Calculated properties

Crystal; Symmetry; System; Method; Remark; Result
CsRb2IrBr6; Pmmn, No. 59; -; r²SCAN+rVV10; -; "mean net atomic charge of Cs from Bader analysis 0.85 e; mean net atomic charge of Rb from Bader analysis 0.86 e; mean net atomic charge of Ir from Bader analysis 0.72 e; mean net atomic charge of Br from Bader analysis -0.55 e"
GdPaRu2; P4/mmm, No. 123; -; r²SCAN; -; "ħω_p (intraband, unscreened) 4.19 eV; smallest principal Drude plasma energy ħω_p 3.66 eV; energy of the lowest-lying plasmon 12.92 eV; solar-weighted absorptance of an optically thick sample 42 %; luminous transmittance of a 10 nm thick film 20 %; spectral width of the indefinite-permittivity range 0.00 eV"
Sr2Ir3PdSi4; P-4m2; -; r²SCAN; -; "CIE 1976 lightness 80; CIELAB a* 6; CIE b* 9; C* 10"
V5Ga2Si; I4/mcm, No. 140; -; r²SCAN; metallic, and in good metals electrons carry most of the heat; "B/G 1.45; compressional wave velocity 6.61 km/s; transverse speed of sound 3.96 km/s; average speed of sound 4.38 km/s; Debye temperature (ΘD) 544 K; minimum lattice thermal conductivity 1.4 W/m·K"
chalcopyrite ZnSnAs2; -; -; phonons at Γ and the response to a field (r²SCAN+rVV10); -; "static relative permittivity supplied to AMSET 15.7; effective polar phonon frequency in energy units 30 meV"
La4CuAu3; Pmm2, No. 25; -; r²SCAN; -; electronic DOS at the Fermi energy 0.64 per eV per atom
Sr5Ge2Bi2; Cmce; -; r²SCAN+rVV10; -; "germanium electric field gradient (Vzz) 0.73 ×10²¹ V/m²; ηQ(Ge) 0.32; magnitude of the Ge quadrupole coupling constant 3.46 MHz; max. NQR freq. (Ge) 0.571 MHz; bismuth electric field gradient (Vzz) -9.29 ×10²¹ V/m²; ηQ(Bi) 0.55"
In3GaO6; Ia-3; interstitial Ga; r²SCAN with HSE06 band edges; further charges may be stable; "ε(3+/2+) − Ev 2.54 eV; Ec − ε(3+/2+) 0.21 eV; ε(2+/+) − Ev 2.65 eV; Ec − ε(2+/+) 0.09 eV; ε(+/0) − Ev 2.72 eV; Ec − ε(+/0) 0.02 eV"